Computed values

| formula | symmetry | system | functional | remark | result | experiment |
|---|---|---|---|---|---|---|
| Ge2NaO6Sc pyroxene | - | - | Boltzmann equation in r²SCAN | - | share of the lattice thermal conductivity that is tunnelling between modes at 300 K by the Boltzmann equation in r2SCAN 20.04 %; ratio of the best direction's lattice thermal conductivity to the worst's at 300 K by the Boltzmann equation in r2SCAN 1.60; lattice thermal conductivity in its worst direction at 300 K by the Boltzmann equation in r2SCAN 2.50 W/(m K); mean width of the phonons, as a share of their frequency, at 300 K by the Boltzmann equation in r2SCAN 3.52 %; mean lattice thermal conductivity in r2SCAN at 300 K 3.06 W/(m K) | - |
| WNi<sub>14</sub>Al | P4/mmm | - | r²SCAN | - | net spin moment (with spin-orbit coupling) 5.94 μB per formula unit | - |
| NpHCl<sub>6</sub> | P-1 | - | HSE06 | - | calculated least direct gap 2.85 eV | - |
| Er2Cu2Pb | P4/mbm | - | r²SCAN, from the optical spectrum | - | plasma energy of the free electrons 4.26 eV | - |
| rhombohedral NdAl3(BO3)4 | - | - | r²SCANh | - | static dielectric constant 11.8 | - |
| C2H8N4O6Zn | P-1 | - | r²SCAN+rVV10 | - | shear modulus 9.5 GPa; Young's modulus 25.4 GPa; Poisson ratio 0.34; density 2.16 g/cm³; hydrostatic bulk modulus 18.2 GPa; universal anisotropy index 5.1 | - |
| C14H12S6 | C2/c | - | r²SCAN+rVV10 | - | nearest neighbours (C–H) 1.09 Å; nearest neighbours (C–C) 1.35 Å; nearest neighbours (C–S) 1.73 Å | - |
| Pd6SiC2 | P-6 | - | MS-B86bl | - | density of states within about 0.2 eV of the Fermi level 0.298 states/eV per atom | - |
| PtAuBi | F-43m | - | r²SCAN | - | states at the Fermi level 0.38 per eV per atom | - |
| C<sub>13</sub>H<sub>10</sub>O<sub>4</sub> | P-1 | - | r²SCAN+rVV10 | - | formation energy -0.28 eV/atom | - |
| CsPdPaSe<sub>3</sub> | P2<sub>1</sub>/m | - | r²SCAN+rVV10 | - | nearest neighbours (Pd–Se) 2.56 Å; nearest neighbours (Pa–Se) 2.70 Å; nearest neighbours (Cs–Se) 3.55 Å | - |
| KLaSiS<sub>4</sub> | P2<sub>1</sub> | - | r²SCAN+rVV10 | - | energy above hull 0.0 meV/atom; cohesive energy 4.89 eV/atom; density 3.12 g/cm³ | KLaSiS4 (monoclinic): density 3.127 g/cm³ (single crystal, from X-ray cell) |
| MgHgO<sub>2</sub> | C2/c | - | r²SCAN | - | strongest infrared line 576 cm-1; strongest infrared line's intensity 730 km/mol; total infrared intensity 2192 km/mol; highest polar longitudinal frequency 702 cm-1 | - |
| HfZrO<sub>4</sub> | Pc | oxygen–oxygen complex (O<sub>i</sub>–O<sub>i</sub>), an ordered alloy | HSE06 | O_i–O_i(-4) may not be converged | transition level above valence band (0/-4) 2.19 eV; transition level below conduction band (0/-4) 3.39 eV | - |
| Co<sub>5</sub>Ge | Cmmm | - | r²SCAN | - | largest atomic moment 1.82 μB; magnetisation 1.46 T; size of the spin polarisation at Fermi level 44 %; lead of parallel spins over the best other order 117 meV per magnetic atom | - |
| Ni<sub>2</sub>Cu<sub>2</sub>AuZn<sub>2</sub> | C2/m | - | r²SCAN | - | quadrupole coupling size (Cu) 9.16 MHz; highest NQR line (Cu) 4.80 MHz; field gradient Vzz (Zn) 1.78 ×10²¹ V/m²; field gradient's asymmetry (Zn) 0.21; quadrupole coupling size (Zn) 5.25 MHz; highest NQR line (Zn) 1.56 MHz | - |
| Cu<sub>2</sub>GaAsSe<sub>4</sub> | I-42m | - | r²SCAN | elastically unstable | density 5.29 g/cm³ | - |
| SnSb<sub>2</sub>O<sub>6</sub> | P-31m | - | r²SCAN + spin-orbit coupling | - | valence spin splitting 0.00 meV; valence spin splitting coefficient α 0.00 eV Å; conduction spin splitting 0.00 meV; conduction spin splitting coefficient α 0.00 eV Å | - |
| GaRhF6 | R-3 | - | PET-MAD-S 1.6+D3(BJ) (machine-learned potential) | without LO-TO splitting | highest zone-center phonon frequency 625 cm-1 | - |
| Sr3Ag2Ga9 | Immm | - | r²SCAN | - | interband ε2 (0.5 eV) 60; interband ε2 (0.75 eV) 46; interband ε2 (1 eV) 33; interband ε2 (1.25 eV) 31; interband ε2 (1.5 eV) 33; interband ε2 (2 eV) 28 | - |
| C<sub>12</sub>N<sub>2</sub>F<sub>10</sub> | C2/c | (100) facet | r²SCAN+rVV10 | - | surface ionization energy 6.09 eV | - |
| AgZnNiF<sub>6</sub> | C2/c | - | r²SCAN+U | - | electron density of states mass 3.0 m_e; effective density of conduction states at 300 K 1.3e+20 per cm³; distance to the next conduction band of its spin 0.15 eV; distance to the conduction bottom of the other spin 3.44 eV; hole mass 5.1 m_e; hole density of states mass 4.8 m_e | - |
| Sr<sub>2</sub>PdGaN | P2<sub>1</sub>/m | - | r²SCAN | - | interband ε2 (3 eV) 7.1; interband ε2 (5 eV) 3.3 | - |
| TiTaC2 | P4/mmm | - | r²SCAN | - | unscreened plasma energy of free electrons 6.43 eV; lowest plasmon 23.34 eV; sunlight absorbed by an opaque piece 47 %; daylight through a 10 nm film 46 %; width of hyperbolic range 0.00 eV; mean interband ε2 from 800 to 2500 nm 7.9 | - |
| ScPt<sub>5</sub>As | P4/mmm | - | r²SCAN | - | formation energy -0.81 eV/atom | - |
| BiTaF8 | P21/m | - | r²SCAN+rVV10 | - | vibrational free energy (50 K) 49 meV/atom; vibrational free energy (100 K) 45 meV/atom; vibrational free energy (200 K) 29 meV/atom; vibrational free energy (298 K) 4 meV/atom; vibrational free energy (600 K) -112 meV/atom; vibrational free energy (1000 K) -322 meV/atom | - |
| Li<sub>2</sub>TaNbO<sub>6</sub> | R3 | - | PET-OMAD-S (machine-learned potential) | - | shear modulus (Hill average) 77.57 GPa; Young's modulus (Hill average) 191.3 GPa; highest zone-centre vibration of the computed cell 877.6 cm⁻¹; energy of mixing from LiNbO3 and LiTaO3 in the R3c structure 2.098 meV/atom; Poisson's ratio (Hill average) 0.233; longitudinal speed of sound in a polycrystal 6.062 km/s | - |
| MgPd<sub>5</sub>In<sub>4</sub> | P4/mmm | - | r²SCAN | - | electrons per atom (filled shells, Pd 4d) 9.4; band centre from the Fermi level (filled shells, Pd 4d) -3.30 eV; electrons per atom (filled shells, In 5s) 1.0; band centre from the Fermi level (filled shells, In 5s) -6.73 eV; electrons per atom (filled shells, In 5p) 2.1; band centre from the Fermi level (filled shells, In 5p) -3.85 eV | - |
| Y2CuS | Cmcm | - | r²SCAN | - | elastic constant (C44) 39.6 GPa; elastic constant (C55) 65.8 GPa; elastic constant (C66) 22.6 GPa | - |
| Ra<sub>2</sub>TeH<sub>2</sub> | I4/mmm | (101) facet, 12.7 Å film | HSEsol | - | surface ionization energy 3.02 eV | - |
| MnHfTiO<sub>6</sub> | P4<sub>2</sub>nm | - | r²SCAN+U | - | Curie Weiss temperature -13 K | - |
| BaMg<sub>2</sub>Zn<sub>4</sub>Al | R-3m | - | r²SCAN | - | plasma frequency 5.19 eV; rms Fermi velocity 7.40 ×10⁵ m/s; resistivity times mean free path 14.5 ×10⁻¹⁶ Ω m²; lowest plasma frequency 2.48 eV; highest plasma frequency 6.11 eV; resistivity times mean free path along best axis 10.8 ×10⁻¹⁶ Ω m² | - |